Simulation summary

Compound & Space group & Functional & Real part of the relative permittivity at 633 nm & Imaginary part of the relative permittivity at 633 nm \\
\hline
SrMg₂AuGa & I4mm & r²SCAN & -13 & 17 \\
Mg₂Ti₄CN & P3̄m1 & r²SCAN & -0.59 & 15 \\
BaCu₅Al₂ & Immm & r²SCAN & -17 & 9.4 \\
RbAuTe & P6₃/mmc & r2SCAN+rVV10 & 6.1 & 3.4 \\
Y₂Ni₅C₃ & P4/mbm & r²SCAN & -3.0 & 14 \\
CaLa₂Sn₉ & P4/mmm & r²SCAN & -22 & 21 \\
PuNi3-type GdFe₃ & R3̄m & r²SCAN & -0.82 & 23 \\
Mg2NiAu8 & Immm & r²SCAN & -16 & 19 \\